Simulation summary

[r²SCAN+rVV10] Pnnm Pd2B(110) on R3m InSe(0001): shortest interatomic distance across the interface = 2.56 Å, dipole-induced potential shift at the interface = -0.03 eV